Computed values

Formula; Symmetry; Case; Functional; Result
intermetallic CeAuAl3; #107; -; r2SCAN meta-GGA; ΔH_f -0.68 eV per atom
α-magnesium bismuthide; #164; (0001)-oriented surface, top layer half a plane of Mg, then Bi, from the bulk band edges; HSE06 hybrid DFT; surface electron affinity 3.55 eV
TiFeNi14; P4/mmm; -; r²SCAN + spin-orbit coupling; spin-only magnetisation 0.75 T
tetragonal HfO2(101) deposited on β-PbF2(111); -; -; r²SCAN+rVV10; "work of separation per unit area 1.17 J/m²; minimum distance across the interface d_min 2.09 Å; dipole-induced potential shift at the interface 0.72 eV"